First-principles data

When BaCu2O2 (space group I41/amd, #141) is calculated with r2SCAN meta-GGA, the dimensionless Fröhlich coupling strength for electrons is 1.67, the polaron binding energy for electrons is 44 meV, the effective mass of the electron polaron is 0.52 m_0, the hole–LO-phonon Fröhlich coupling αh is 3.48, the hole-polaron binding energy Eb is 91 meV and the average ħω_LO is 26 meV.

We ran r²SCAN + spin-orbit coupling on conduction-band electrons in PbVO3Cl (space group Pnma, #62) and found that its peak thermoelectric power factor per relaxation time at 300 K is 8.6 ×10¹⁰ W/(m K² s), its peak thermoelectric power factor per relaxation time at 600 K is 9.5 ×10¹⁰ W/(m K² s) and its peak thermoelectric power factor per relaxation time at 900 K is 8.7 ×10¹⁰ W/(m K² s).

When iron difluoride (space group C2/m, #12) is calculated with r²SCAN+U, the Fe 3d electron count per atom (filled states) is 6.1, the occupied Fe 3d band centre relative to the VBM is -3.28 eV, the F 2p electron count per atom (filled states) is 5.7 and the occupied F 2p band centre relative to the VBM is -5.37 eV.

When conduction-band electrons in YGa2BO6 (space group C2/c, #15) is calculated with r²SCAN + spin-orbit coupling, the Seebeck coefficient S at T = 300 K and doping concentration 1e+18 cm⁻³ is -396 μV/K, the Seebeck coefficient S at T = 300 K and doping concentration 1e+19 cm⁻³ is -206 μV/K and the Seebeck coefficient S at T = 300 K and doping concentration 1e+20 cm⁻³ is -65 μV/K.

We ran DFT-LDA on orthorhombic nickel monogermanide (-0.5% uniaxial strain along [001]) and found that its density of states within about 0.2 eV of the Fermi energy is 0.290 states/eV per atom.

We ran r2SCAN meta-GGA on Ti4Al3 (space group P6/mmm, #191) (+4.5% shear strain between [1-100] and [0001]) and found that its lowest ω_opt(Γ) (< 0 if imaginary) is 162.3 1/cm.

When C8H8S4 (space group P21/c, #14) is calculated with r²SCAN+rVV10, the average Bader volume of C is 10.0 Å3, the average Bader volume of H is 6.7 Å3 and the average Bader volume of S is 25.1 Å3.

We ran r2SCAN meta-GGA on HfMnAu4 (space group C2/m, #12) and found that its shear elastic modulus is 45.9 GPa, its Young's modulus (Y) is 125 GPa, its lateral contraction ratio ν is 0.36, its crystallographic density Dx is 16 g cm⁻³, its bulk modulus (K) is 144 GPa and its Ranganathan–Ostoja-Starzewski anisotropy index is 2.7.

When Bi substituting for Ca in SrCa2As2 (space group P-3m1) (1 in 12) is calculated with SCAN+rVV10 (remark: doubtful: the moment doesn't fit the electron count, so bands are partly filled on this k-mesh), the calculated max. energy gap near EF is 0.579 eV and the calculated highest occupied to lowest unoccupied eigenvalue gap is 0.000 eV.

We ran G0W0@r²SCAN, before the exciton on KBC2O6 (space group C2, #5) and found that its calculated fundamental gap from G0W0 without electron–hole interaction is 9.53 eV.

We ran r²SCAN+rVV10 shifted to the HSE06 gap on C11H13CrNO5S (space group P-1, #2) and found that its n(0) is 1.91, its high-frequency dielectric constant ε∞ is 3.66, its index of refraction n for 589 nm light is 2.02, its Δn (long-wavelength limit) is 0.191, its Δn at 589 nm is 0.298 and its Abbe coefficient is 9.7.

When SrB2Se4 (space group Cc) is calculated with r²SCAN shifted to the HSE06 gap, the photon energy hν at the 1 per micron onset of direct absorption is 3.28 eV, the calculated onset energy in excess of the band gap Eg is 0.26 eV, the photon energy hν at the 10 per micron onset of direct absorption is 3.69 eV, the α_direct at λ = 589 nm is 0.00 per μm and the ideal solar conversion efficiency of a 0.5 micron thick PV cell without phonon-assisted absorption is 2.2 %.